crystal	space group	system	theory	E_vac − EF [eV]
cubic TlSc₃N	Pm-3m, no. 221	(110) surface	r2SCAN meta-GGA	2.82
tetragonal ZnY₅Se₄	I4/m, no. 87	(001) surface	r2SCAN meta-GGA	2.98
monoclinic Sc₃AsTe₃	P2₁/m, no. 11	(001) surface	r²SCAN+rVV10	5.05
monoclinic V₂Ta₃C₅	C2/m, no. 12	(100) surface, t_film = 17.7 Å	r²SCAN+SOC	4.26
NdCo12B6	R-3m	(10-11) surface, ending in Nd over 2 Co	r2SCAN meta-GGA	3.28
tetragonal Pd₇MnP₂	I4/mmm, no. 139	(001) surface, 2 Pd termination above P	r2SCAN meta-GGA	5.01
TaNb2	Cmmm	(010) surface, 20.8 Å film	HSE06 hybrid DFT	4.77
trigonal Al₃AgNi₂	P3m1, no. 156	(11-20) surface, t_film = 4.2 Å	DFT (PBEsol)	4.48
orthorhombic PdZrAs	Pmmn, no. 59	(021) surface	r2SCAN meta-GGA	4.22
TmNi4In	F-43m	(111) surface, ending in 3 Ni over Tm	r2SCAN meta-GGA	4.83
tetragonal AlRuMo	I4mm, no. 107	(110) surface, t_film = 10.4 Å	HSE06 hybrid DFT	4.66
HoZn3	Pnma	(101) surface, ending in HoZn over Zn	r2SCAN meta-GGA	3.64